Computed values

* Al4TaNb3O16 (Immm): MACE-MPA-0 (machine-learned potential) conventional cell volume 512.6 Å³, number of formula units Z 2
* PdNi2AgIn2 (Cmmm): MACE-MPA-0 (machine-learned potential) conventional cell volume 221.8 Å³, number of formula units Z 2
* BaCu2Se3 (P2_1/m): r2SCAN conventional cell volume 285.6 Å³, number of formula units Z 2, volume per atom 23.80 Å³
* Y2PtSi (Amm2): PBEsol conventional cell volume 173.1 Å³, number of formula units Z 2, volume per atom 21.63 Å³